Simulation summary

MoTeO6 [R-3] by r2SCAN meta-GGA -> vibrational entropy (50 K) 5.6 J/(mol K), vibrational entropy (100 K) 26.4 J/(mol K), vibrational entropy (200 K) 82.4 J/(mol K), vibrational entropy (298 K) 133.6 J/(mol K), vibrational entropy (600 K) 249.6 J/(mol K), vibrational entropy (1000 K) 345.6 J/(mol K)
Co3Rh2 [Immm] by r2SCAN meta-GGA -> energy above hull 44 meV/atom, cohesive energy 4.99 eV/atom, states at Fermi level 0.72 per eV per atom, unenhanced Sommerfeld coefficient 8.45 mJ/(mol K²), density 10.26 g/cm³
Fe2RhO6 [P42/mnm] by r²SCAN+U -> energy above hull 108 meV/atom, states at Fermi level 0.19 per eV per atom, unenhanced Sommerfeld coefficient 4.14 mJ/(mol K²), density 5.64 g/cm³
AlFeSi [P4/nmm], double counting: fixed, bands: pbesol, kelvin: 600 by PBEsol+DMFT at 600 K with a fixed double counting -> magnetic ions' share of the states at the poorer edge of the gap by DMFT, taken as 0 if there is no gap or a wide band sets it 0.00 %, electronic heat capacity coefficient by DMFT 4.5 mJ/(mol K²)
CoCrHf [Imma] by r2SCAN meta-GGA -> energy above hull 169 meV/atom, cohesive energy 4.96 eV/atom, states at Fermi level 0.69 per eV per atom, unenhanced Sommerfeld coefficient 4.89 mJ/(mol K²), density 11.1 g/cm³, formation energy with spin-orbit coupling -0.111 eV/atom
Bi2Sn4Sb [R-3m] by r²SCAN+rVV10 -> energy above hull 53 meV/atom, cohesive energy 3.06 eV/atom, states at Fermi level 0.37 per eV per atom, unenhanced Sommerfeld coefficient 6.16 mJ/(mol K²), density 7.97 g/cm³, formation energy with spin-orbit coupling 0.056 eV/atom
Au2PdIn [P4/mmm] by r2SCAN meta-GGA -> energy above hull 2 meV/atom, cohesive energy 3.65 eV/atom, states at Fermi level 0.43 per eV per atom, unenhanced Sommerfeld coefficient 4.08 mJ/(mol K²), density 14.63 g/cm³, formation energy with spin-orbit coupling -0.314 eV/atom
NdMnO3 [Pnma] by r²SCAN+U -> vibrational entropy (50 K) 6.0 J/(mol K), vibrational entropy (100 K) 23.5 J/(mol K), vibrational entropy (200 K) 65.5 J/(mol K), vibrational entropy (298 K) 101.5 J/(mol K), vibrational entropy (600 K) 178.5 J/(mol K), vibrational entropy (1000 K) 240.0 J/(mol K)
Mg2Si2P3As [C2] by r2SCAN meta-GGA -> lowest optical phonon at the zone centre (negative if imaginary) 114.2 cm⁻¹, mean linear thermal expansion coefficient at 300 K 3.855 10⁻⁶/K, mean Grüneisen parameter at 300 K 0.535, heat capacity at constant pressure at 300 K 168.72 J/(mol K), entropy at 298.15 K 185.60 J/(mol K)
RuMgGe [P4/nmm] by r2SCAN meta-GGA -> energy above hull 0.0 meV/atom, cohesive energy 4.33 eV/atom, states at Fermi level 0.31 per eV per atom, unenhanced Sommerfeld coefficient 2.19 mJ/(mol K²), density 6.36 g/cm³
BiGa3Pt4Ca2 [P-4m2] by r2SCAN meta-GGA -> energy above hull 90 meV/atom, cohesive energy 4.57 eV/atom, states at Fermi level 0.37 per eV per atom, unenhanced Sommerfeld coefficient 8.8 mJ/(mol K²), density 10.65 g/cm³, formation energy with spin-orbit coupling -0.763 eV/atom
Ti2NH [P3m1] by PBEsol+DMFT at 600 K with a fixed double counting -> magnetic ions' share of the states at the poorer edge of the gap by DMFT, taken as 0 if there is no gap or a wide band sets it 0.00 %, electronic heat capacity coefficient by DMFT 3.00 mJ/(mol K²)
Co5BSi2 [I4/mcm], (101) surface, 3.8 Å film by PBEsol+DMFT -> electronic heat capacity coefficient γ 98.24 mJ/(mol K²)
AlSiBMgON glass (17.5 at.% Al, 10.4 at.% Si, 7.2 at.% B, 4.8 at.% Mg, 55.3 at.% O and 4.8 at.% N) by r²SCAN+rVV10 (remark: a learned potential made the glass) -> vibrational entropy at 300 K 1.62 k_B per atom, zero-point energy 101 meV/atom
Ni–Zr–Si glass (58 at.% Ni, 35 at.% Zr and 7 at.% Si) by r2SCAN meta-GGA (remark: a learned potential made the glass) -> states at Fermi level 0.71 per eV per atom, bare Sommerfeld coefficient 2.0 ×10⁻⁴ k_B/K per atom
NiMg11Sr [C2/m] by r2SCAN meta-GGA -> energy above hull 44 meV/atom, cohesive energy 1.97 eV/atom, states at Fermi level 0.58 per eV per atom, unenhanced Sommerfeld coefficient 17.8 mJ/(mol K²), density 2.29 g/cm³
NiAsS [P21/c] by r2SCAN meta-GGA -> energy above hull 9 meV/atom, cohesive energy 3.86 eV/atom, states at Fermi level 0.37 per eV per atom, unenhanced Sommerfeld coefficient 2.61 mJ/(mol K²), density 5.83 g/cm³; vs measured: NiAsS (gersdorffite, P213): density = 5.9 g/cm³ (average for mineral)
Sn5Fe3Y2 [C2/m] by r2SCAN meta-GGA -> energy above hull 213 meV/atom, cohesive energy 4.02 eV/atom, states at Fermi level 0.42 per eV per atom, unenhanced Sommerfeld coefficient 10.0 mJ/(mol K²), density 7.38 g/cm³, formation energy with spin-orbit coupling -0.171 eV/atom
NbNiPt [Pma2] by PBEsol+DMFT -> electronic heat capacity coefficient γ 15.714 mJ/(mol K²)
hexagonal barium titanium sulfide (BaTiS3) [P63/mmc] by r2SCAN meta-GGA -> energy above hull 13 meV/atom, cohesive energy 5.05 eV/atom, states at Fermi level 0.05 per eV per atom, unenhanced Sommerfeld coefficient 0.60 mJ/(mol K²), density 4.02 g/cm³
amorphous Ge25Ga19Se46Te10 by r²SCAN+rVV10 (remark: a learned potential made the glass) -> vibrational entropy at 300 K 4.82 k_B per atom, zero-point energy 26.2 meV/atom
GaInHf6 [P4/mmm] by r2SCAN meta-GGA -> energy above hull 51 meV/atom, cohesive energy 5.64 eV/atom, states at Fermi level 0.71 per eV per atom, unenhanced Sommerfeld coefficient 13.28 mJ/(mol K²), density 12.62 g/cm³, formation energy with spin-orbit coupling -0.214 eV/atom
MnPt5 [Cmmm] by r2SCAN meta-GGA -> vibrational entropy (50 K) 27.0 J/(mol K), vibrational entropy (100 K) 85.8 J/(mol K), vibrational entropy (200 K) 173.4 J/(mol K), vibrational entropy (298 K) 229.8 J/(mol K), vibrational entropy (600 K) 332.4 J/(mol K), vibrational entropy (1000 K) 408.6 J/(mol K)
W3Ta [P2/m] by r2SCAN meta-GGA -> vibrational entropy (50 K) 8.4 J/(mol K), vibrational entropy (100 K) 39.2 J/(mol K), vibrational entropy (200 K) 93.2 J/(mol K), vibrational entropy (298 K) 130.0 J/(mol K), vibrational entropy (600 K) 198.0 J/(mol K), vibrational entropy (1000 K) 248.4 J/(mol K)